First-principles data

formula  space group  functional  remark  result
A15 V3Au  -  WC  -  cell volume V (Z = 2) 112.4 Å³
tetragonal ScSbSe  I4/mmm  PET-OMat-S (machine-learned potential)  -  volume of the unit cell (Z = 4) 282.1 Å³; volume per atom 23.51 Å³
hexagonal PbZnOTe  P63mc  TM  doubtful: the cell isn't fully relaxed  cell volume V (Z = 2) 182.3 Å³
CuMn2Se4  C2/m  PBEsol  -  unit-cell volume 248.5 Å³; number of formula units Z 2; volume per atom 17.75 Å³
orthorhombic Ge4Se3Te  Cmmm  SevenNet-l3i5 (machine-learned potential)  -  cell volume (16 atoms) 382.8 Å³; volume per atom 23.93 Å³
tetragonal SiWO5  I4mm  PBE  -  volume of the conventional unit cell (14 atoms) 208.5 Å³; volume per atom 14.89 Å³
MnFeP  P4/nmm  PBE  -  unit cell volume 71.02 Å³; number of atoms in the cell 6
monoclinic Ag3SbTe4  C2/m  LDA  -  unit-cell volume 402.5 Å³; number of atoms in the cell 16
MoZn2Ga  P4/mmm  LDA  -  unit-cell volume 54.92 Å³; number of formula units Z 1
rhombohedral tellurium trioxide  R-3m  r2SCAN  -  unit cell volume (hexagonal axes) 1723 Å³; number of formula units Z 30
monoclinic In6Al3GaP2As8  C2  MACE-MPA-0 (machine-learned potential)  -  unit cell volume (40 atoms) 1057 Å³; volume per atom 26.42 Å³
trigonal CsHgInBr6  P312  r2SCAN  -  unit cell volume (Z = 1) 361.8 Å³; volume per atom 40.20 Å³